formula  space group  system  theory  proportion of lattice thermal conductivity due to interband phonon tunnelling at 300 K (Boltzmann transport, machine-learned interatomic potential) [%]  relative contribution of four-phonon processes to the scattering of heat-carrying modes at 300 K, from the Boltzmann transport equation with a machine-learned potential [%]  κ-weighted median phonon MFP (MLIP, BTE, 300 K) [nm]  κ$_{lat}$ (a axis, 300 K, MLIP-BTE) [W m⁻¹ K⁻¹]  lattice thermal conductivity κ$_{b}$ at 300 K from BTE calculations with an ML potential [W m⁻¹ K⁻¹]  lattice thermal conductivity along the c axis at 300 K (BTE, MLIP) [W m⁻¹ K⁻¹]
AgZnGaTe$_{3}$  No. 8  temperature: 300, grain: 20  Boltzmann equation in PET-MAD, on a structure that the potential relaxed and DFT didn't  1.72  19.5  114.1  3.74  3.82  3.59
Sr$_{3}$C$_{4}$N$_{2}$  No. 14  temperature: 300  Boltzmann equation in PET-MAD, on a structure that the potential relaxed and DFT didn't  17.32  18.8  8.7  1.76  1.46  1.93
Li$_{2}$ZnF$_{4}$  No. 227  temperature: 300  Boltzmann equation in PET-MAD, on a structure that the potential relaxed and DFT didn't  20.00  10.0  9.8  3.08  3.08  3.08
KSi$_{2}$As$_{3}$  No. 15  temperature: 300  Boltzmann equation in PET-MAD, on a structure that the potential relaxed and DFT didn't  17.60  11.7  17.0  2.26  2.28  0.59
Na$_{4}$Cu$_{2}$O$_{3}$  No. 88  temperature: 300  Boltzmann equation in PET-MAD, on a structure that the potential relaxed and DFT didn't  29.26  8.3  24.3  1.95  1.95  1.54
KSnN  No. 186  temperature: 300  Boltzmann equation in PET-MAD, on a structure that the potential relaxed and DFT didn't  0.00  18.0  30.6  18.55  18.55  2.95